First-principles data

Within hybrid DFT (HSE06), a vacancy on the B sublattice in Cu2GaBS4 in #82 is found to have a (-/2-) thermodynamic transition level above the valence band edge of 1.11 eV, a (-/2-) thermodynamic transition level below the conduction band edge of 1.97 eV, a (2-/3-) thermodynamic transition level above the valence band edge of 1.52 eV and a (2-/3-) thermodynamic transition level below the conduction band edge of 1.56 eV.
A substitutional Cl impurity at the O site in ilmenite-type LiNbO3 in #148 was studied in r²SCAN with HSE06 band edges, where its (+/0) thermodynamic transition level above the valence band edge equals 3.99 eV.
Within DFT (r2SCAN), a complex of a substitutional Te impurity at the As site and a vacancy on the As sublattice in AlAs (remark: Te_As–v_As can rearrange into a lower defect) is found to have a (2+/0) thermodynamic transition level above the valence band edge of 0.73 eV.
A substitutional Sn impurity at the In site in In3GaO6 in #206 was studied in r²SCAN with HSE06 band edges (remark: further charges may be stable; Its formation energy is below zero at every Fermi level, so either the crystal takes up this defect in bulk, or a competing phase that would limit it isn't listed), where its (+/0) thermodynamic transition level above the valence band edge equals 2.72 eV and its (+/0) thermodynamic transition level below the conduction band edge equals 0.02 eV.
Within DFT (r2SCAN), a complex of a substitutional Cl impurity at the O site and a substitutional N impurity at the O site in alpha-Al2O3 in #167 (remark: Cl_O–N_O(+4) may not be converged; the host may rearrange around Cl_O–N_O(+4)) is found to have a (4+/2+) thermodynamic transition level above the valence band edge of -0.19 eV.
A N antisite on the Al site in GaAl3N4 in #215 was studied in hybrid DFT (HSE06), where its (2+/+) thermodynamic transition level above the valence band edge equals 1.38 eV, its (2+/+) thermodynamic transition level below the conduction band edge equals 3.25 eV, its (+/0) thermodynamic transition level above the valence band edge equals 2.35 eV, its (+/0) thermodynamic transition level below the conduction band edge equals 2.28 eV, its (0/-) thermodynamic transition level above the valence band edge equals 2.75 eV and its (0/-) thermodynamic transition level below the conduction band edge equals 1.88 eV.
A vacancy on the La sublattice in rhombohedral LaAlO3 was studied in hybrid DFT (HSE06), where its (2-/3-) thermodynamic transition level above the valence band edge equals 0.87 eV and its (2-/3-) thermodynamic transition level below the conduction band edge equals 4.57 eV.
Y on Po's site in PoO2 in Fm-3m was studied in r²SCAN with HSE06 band edges (remark: further charges may be stable), where its (3+/-) thermodynamic transition level above the valence band edge equals 0.48 eV and its (3+/-) thermodynamic transition level below the conduction band edge equals 2.10 eV.
A substitutional Li impurity at the Ca site in CaTa2O(P4O13)(P2O7) in #12 was studied in DD-RSH-CAM (remark: further charges may be stable), where its (0/-) thermodynamic transition level above the valence band edge equals 3.16 eV and its (0/-) thermodynamic transition level below the conduction band edge equals 4.26 eV.
Within r²SCAN with HSE06 band edges, interstitial Na in Na8Ga2O7 in P21/c is found to have a (+/0) thermodynamic transition level above the valence band edge of 3.90 eV and a (+/0) thermodynamic transition level below the conduction band edge of 0.08 eV.
A vacancy on the Se sublattice in Hg4BeSe5 in #82 (2c (0, 0.5, 0.25)) was studied in r²SCAN+rVV10 with HSE06 band edges (remark: further charges may be stable), where its (2+/0) thermodynamic transition level above the valence band edge equals 0.45 eV and its (2+/0) thermodynamic transition level below the conduction band edge equals 0.17 eV.
A substitutional Mg impurity at the Nd site in Ruddlesden–Popper Nd2Ti2O5S2 was studied in hybrid DFT (HSE06) (remark: further charges may be stable; 4f levels left out), where its (0/-) thermodynamic transition level above the valence band edge equals 0.02 eV and its (0/-) thermodynamic transition level below the conduction band edge equals 2.01 eV.
C on N's site in wurtzite-derived Mg2SbN3 in Cmc21 (site 4a at 0 0.35 0.88) was studied in hybrid DFT (HSE06), where its (0/-) thermodynamic transition level above the valence band edge equals 1.34 eV and its (0/-) thermodynamic transition level below the conduction band edge equals 1.36 eV.
Within hybrid DFT (HSE06), a substitutional Cl impurity at the S site in CsTmS2 in #166 (remark: 4f levels left out) is found to have a (+/0) thermodynamic transition level above the valence band edge of 2.95 eV and a (+/0) thermodynamic transition level below the conduction band edge of 0.05 eV.
A vacancy on the Ag sublattice in AgPO3 in #14 was studied in r²SCAN with HSE06 band edges (remark: further charges may be stable), where its (0/-) thermodynamic transition level above the valence band edge equals 1.16 eV and its (0/-) thermodynamic transition level below the conduction band edge equals 2.66 eV.
A substitutional Ni impurity at the Zr site in Sr2Zr3O8 in #12 (Wyck. 4h, x/a = 0, y/b = 0.26, z/c = 0.5) was studied in hybrid DFT (HSE06), where its (3+/2+) thermodynamic transition level above the valence band edge equals 0.05 eV, its (3+/2+) thermodynamic transition level below the conduction band edge equals 5.45 eV, its (2+/0) thermodynamic transition level above the valence band edge equals 1.08 eV, its (2+/0) thermodynamic transition level below the conduction band edge equals 4.43 eV, its (0/-) thermodynamic transition level above the valence band edge equals 1.61 eV and its (0/-) thermodynamic transition level below the conduction band edge equals 3.89 eV.
Within r²SCAN with HSE06 band edges, a substitutional N impurity at the O site in KNa2BO3 in #59 (Wyckoff 4f, x = 0.54, y = 0.25, z = 0.66) is found to have a (+/0) thermodynamic transition level above the valence band edge of 0.02 eV, a (+/0) thermodynamic transition level below the conduction band edge of 4.66 eV, a (0/-) thermodynamic transition level above the valence band edge of 3.16 eV and a (0/-) thermodynamic transition level below the conduction band edge of 1.52 eV.
Within r²SCAN with HSE06 band edges, the H interstitial in PtS in #84 is found to have a (+/0) thermodynamic transition level above the valence band edge of 1.21 eV and a (+/0) thermodynamic transition level below the conduction band edge of 0.04 eV.
Within DFT (r2SCAN), a complex of a vacancy on the N sublattice and a vacancy on the Si sublattice in β-Si3N4 in #176 (remark: v_N–v_Si(-4) may not be converged; at or just beyond a band edge in HSE06) is found to have a (3-/4-) thermodynamic transition level above the valence band edge of 5.42 eV.
A complex of an As antisite on the B site and the H interstitial in cubic BAs was studied in DFT (r2SCAN), where its (+/0) thermodynamic transition level above the valence band edge equals 1.17 eV and its (0/-) thermodynamic transition level above the valence band edge equals 1.32 eV.
S vacancy in AgHg2GaS4 in I-42m was studied in hybrid DFT (HSE06) (remark: further charges may be stable), where its (2+/0) thermodynamic transition level above the valence band edge equals 0.94 eV and its (2+/0) thermodynamic transition level below the conduction band edge equals 0.25 eV.
Within r²SCAN with HSE06 band edges, a Ba antisite on the In site in BaInGaF6 in #156 is found to have a (+/0) thermodynamic transition level above the valence band edge of 3.23 eV, a (+/0) thermodynamic transition level below the conduction band edge of 1.58 eV, a (0/-) thermodynamic transition level above the valence band edge of 3.37 eV and a (0/-) thermodynamic transition level below the conduction band edge of 1.44 eV.
Within r²SCAN+rVV10 with HSE06 band edges, a substitutional Al impurity at the Mg site in Mg2CdSe3 in #9 (4a (0, 0.08, 0)) is found to have a (+/0) thermodynamic transition level above the valence band edge of 2.84 eV and a (+/0) thermodynamic transition level below the conduction band edge of 0.05 eV.
Within r²SCAN+rVV10 with HSE06 band edges, Se vacancy in ZnIn2Te3Se in P1 (remark: further charges may be stable) is found to have a (2+/0) thermodynamic transition level above the valence band edge of 0.14 eV, a (2+/0) thermodynamic transition level below the conduction band edge of 1.51 eV, a (0/2-) thermodynamic transition level above the valence band edge of 1.44 eV and a (0/2-) thermodynamic transition level below the conduction band edge of 0.20 eV.